Computed values

Rb2AgLaCl6 (rubidium silver lanthanum chloride) (#225) by PET-MAD-S 1.6 (machine-learned potential) -> unit cell volume (Z = 4) 1298 Å³